With r²SCAN, we obtain for Ga₄AgIrSc₂ in Amm2 a perceptual lightness L* of 76, a colour parameter a* of 3, a colour coordinate b* of 1 and a chroma (C*_ab) of 3.
With r²SCAN, we obtain for SnPd₂Mg₂ in Immm an unscreened Drude plasma energy of 5.87 eV, a lowest principal unscreened plasma frequency of 4.48 eV, a lowest plasmon frequency of 13.73 eV, a negative of the ratio of the real to the imaginary part of the permittivity at 633 nm of 0.37 and a solar absorptance α_s (opaque) of 37 %.
With r²SCAN, we obtain for Al₂Ga₂Pr in I4/mmm a wavelength of the reflectance dip of 390 nm and a dip reflectance of 57 %.
Calculations on tetrapalladium sulfide (100) on lanthanum copper oxyselenide (101) with r2SCAN+rVV10 (remark: this method failed a lab check: work of separation) yield a work of separation W_sep of 1.57 J m⁻².
Calculations on the C(Hf) defect in glassy Hf₃₃.₃₃O₆₆.₆₇ (at.%) (site-to-site average) with HSE06 (remark: this method failed its lab check; a learned potential made the glass; the carrier often lies away from the defect) yield a (+/0) charge transition level above the VBM of 1.10 eV and a (+/0) charge transition level below the CBM of 4.52 eV.
Calculations on a (100)-oriented surface of AuRb in Pm3̄m (top layer a half layer of Rb, then Au, from the bulk band edges) with HSE06 (remark: The ionisation energy lies outside the usual range, so it may be wrong) yield a surface EA of 1.1 eV.
With GGA-PBEsol, we obtain for In₂La₄O in I4/mmm a minimum optical phonon frequency ω_min at the Γ point (imaginary modes negative) of 52.83 cm-1, a basal-plane resistivity due to electron-phonon scattering at 300 K of 126.0 uOhm cm, a phonon-induced electrical resistivity in the c direction at 300 K of 92.09 uOhm cm, an EPC constant λ of 0.610 and an electronic mean free path at T = 300 K of 2.400 nm.
With r²SCAN, we obtain for NbNiRuIr in Pmmm a wavelength of the reflectance dip of 400 nm and a dip reflectance of 63 %.
With r²SCAN, we obtain for a (101̄4)-oriented surface of PbTh₂C in R3̄m a WF of 3.2 eV.
With r2SCAN+rVV10, we obtain for ordered Zr₀.₅Ti₀.₅Bi₂ in I422 a free-carrier plasma frequency of 2.09 eV, an rms Fermi velocity ⟨v_F²⟩^(1/2) of 3.81 ×10⁵ m/s, a resistivity–mean free path product (ρλ) of 45.1 ×10⁻¹⁶ Ω m², a minimum unscreened plasma frequency of 1.79 eV, a highest plasma frequency ω_p in any direction of 2.60 eV and a resistivity–mean free path product along the best axis of 29.6 ×10⁻¹⁶ Ω m².
Calculations on GaCuMg₂ in Cmcm with r²SCAN yield a real permittivity ε′ at 633 nm of -11 and an absorptive part ε_2 of the complex permittivity for 633 nm light of 22.
Calculations on ZnSrSb in C2/m with GGA-PBEsol yield a CBM effective mass of 0.34 m₀.